Calculated properties

Experiment gives Cu2O (Pn-3m) a standard entropy of 93.93 J/(mol K) (298 K). We ran r2SCAN meta-GGA on Cu2O (I41/amd, #141) and found that its vibrational entropy S_vib at T = 50 K is 14.4 J/(mol K), its vibrational entropy S_vib at T = 100 K is 37.5 J/(mol K), its vibrational entropy S_vib at T = 200 K is 72.0 J/(mol K), its vibrational entropy S_vib at T = 298 K is 96.3 J/(mol K), its vibrational entropy S_vib at T = 600 K is 144.0 J/(mol K) and its vibrational entropy S_vib at T = 1000 K is 181.2 J/(mol K).
When LaMgOY2 (P4/mmm, #123) is calculated with r2SCAN meta-GGA, the distance to the convex hull is 61 meV/atom, the cohesive energy (E_coh) is 4.62 eV per atom, the total density of states (TDOS) at E_F is 0.69 per eV per atom, the γ_bare is 8.10 mJ/(mol K²) and the crystallographic density D_x is 4.93 g/cc.
When Cs2Mo3Te4 (Pm-3m) is calculated with r2SCAN, harmonic, the ratio of the frequencies just above and just below the lowest phonon gap in r2SCAN (1 for a gapless spectrum) is 1.3, the r2SCAN zero-point vibrational energy is 24.3 meV/atom and the entropy of lattice vibrations at 298 K at the r2SCAN level is 392.4 J/(mol K).
When Cu2MgMnS4 (I-42m, #121) is calculated with r2SCAN meta-GGA, the distance to the convex hull is 58 meV/atom, the cohesive energy (E_coh) is 3.86 eV per atom, the total density of states (TDOS) at E_F is 0.33 per eV per atom, the γ_bare is 6.24 mJ/(mol K²) and the crystallographic density D_x is 3.60 g/cc.
We ran DFT (PBEsol) on AuRbS (Cmcm, #63) and found that its lowest zone-center optical phonon frequency (negative if imaginary) is 31.47 cm^-1, its mean linear expansion coefficient α at 300 K is 38.73 ppm/°C, its Grüneisen parameter at 300 K is 1.274, its C_p(300 K) is 74.22 J/(mol K) and its entropy at 298.15 K is 141.09 J/(mol K).
When Ge3La3Sc (R3c, #161) is calculated with PET-MAD, harmonic, on a structure that the potential relaxed and DFT didn't, the MLIP ratio of the top to the bottom of the first phonon gap (1 if gapless) is 1.06, the ZPE (MLIP) is 21.6 meV/atom and the vibrational contribution to the entropy at T = 298 K (ML potential) is 292.6 J/(mol K).
When Ga2Mg6N (Fm-3m, #225) is calculated with r2SCAN meta-GGA, the lowest zone-center optical phonon frequency (negative if imaginary) is 84.28 cm^-1, the mean linear expansion coefficient α at 300 K is 18.04 ppm/°C, the Grüneisen parameter at 300 K is 1.538, the C_p(300 K) is 207.99 J/(mol K) and the entropy at 298.15 K is 254.52 J/(mol K).
We ran r2SCAN meta-GGA on Cu6GeIn (P-6m2, #187) and found that its distance to the convex hull is 42 meV/atom, its cohesive energy (E_coh) is 3.68 eV per atom, its total density of states (TDOS) at E_F is 0.29 per eV per atom, its γ_bare is 5.52 mJ/(mol K²) and its crystallographic density D_x is 8.98 g/cc.
We ran r2SCAN meta-GGA on CSeY2 (R-3m, #166) and found that its vibrational entropy S_vib at T = 50 K is 7.6 J/(mol K), its vibrational entropy S_vib at T = 100 K is 33.2 J/(mol K), its vibrational entropy S_vib at T = 200 K is 80.4 J/(mol K), its vibrational entropy S_vib at T = 298 K is 114.8 J/(mol K), its vibrational entropy S_vib at T = 600 K is 180.8 J/(mol K) and its vibrational entropy S_vib at T = 1000 K is 230.8 J/(mol K).
When RuYZn (Imma, #74) is calculated with r2SCAN meta-GGA, the distance to the convex hull is 2 meV/atom, the cohesive energy (E_coh) is 4.35 eV per atom, the total density of states (TDOS) at E_F is 0.62 per eV per atom, the γ_bare is 4.38 mJ/(mol K²) and the crystallographic density D_x is 7.91 g/cc.
When Hf2S (P63/mmc, #194) is calculated with DFT (PBEsol), the entropy at 298.15 K is 99.30 J/(mol K).
We ran r2SCAN meta-GGA on FeP4Ru (P2/m, #10) and found that its vibrational entropy S_vib at T = 50 K is 2.4 J/(mol K), its vibrational entropy S_vib at T = 100 K is 16.2 J/(mol K), its vibrational entropy S_vib at T = 200 K is 64.2 J/(mol K), its vibrational entropy S_vib at T = 298 K is 108.6 J/(mol K), its vibrational entropy S_vib at T = 600 K is 202.2 J/(mol K) and its vibrational entropy S_vib at T = 1000 K is 276.0 J/(mol K).
We ran r2SCAN+rVV10 on amorphous Ge36Sb26Se38 (remark: a learned potential made the glass) and found that its phonon contribution to the entropy at 300 K is 5.02 k_B per atom and its phonon zero-point energy is 24.8 meV/atom.
When La6Zn5Bi (Cmmm) is calculated with r2SCAN meta-GGA, the distance to the convex hull is 54 meV/atom, the cohesive energy (E_coh) is 3.21 eV per atom, the total density of states (TDOS) at E_F is 0.70 per eV per atom, the γ_bare is 19.7 mJ/(mol K²), the crystallographic density D_x is 6.83 g/cc and the formation energy with SOC is -0.437 eV per atom.
When CHfN3Nb3 (Pm-3m, #221) is calculated with PBEsol+DMFT, the coefficient of the T-linear term in the electronic heat capacity is 10.432 mJ/(mol K²).
We ran PBEsol+DMFT on O6RuSr2Ti (P4/mmm, #123) (P4/mmm order with 33% unlike pairs) and found that its coefficient of the T-linear term in the electronic heat capacity is 19.92 mJ/(mol K²).